Calculated properties

Formula  Symmetry  System  Functional  Formation energy of interstitial H⁺ at the valence-band top [eV]
Ba₃Sn₂Te₆  R-3c  H interstitial (Hᵢ)  r2SCAN, against HSE06's band edges  0.56